## Al2Ge2O7 (C2/c), Mg_Al
hybrid DFT (HSE06) results
transition level ε(+3/+2) measured from the VBM: 0.82 eV
transition level ε(+3/+2) measured down from the CBM: 4.80 eV
transition level ε(0/-1) measured from the VBM: 1.28 eV
transition level ε(0/-1) measured down from the CBM: 4.34 eV

## chalcopyrite CuGaSe2, Ga_Cu
hybrid DFT (HSE06) results
remark: further charges may be stable
transition level ε(+2/0) measured from the VBM: 1.15 eV
transition level ε(+2/0) measured down from the CBM: 0.27 eV

## β-Ga2O3 (C2/m), In on Ga's site next to a vacancy of Ga
PBE0 results
remark: In_Ga–v_Ga(-3) may not be converged; In_Ga–v_Ga can rearrange into a lower defect
transition level ε(-2/-3) measured from the VBM: 2.68 eV

## anatase TiO2 (I41/amd), nearest-neighbor H_i–Y_Ti pair
hybrid DFT (HSE06) results
transition level ε(+1/0) measured from the VBM: 0.86 eV
transition level ε(+1/0) measured down from the CBM: 2.79 eV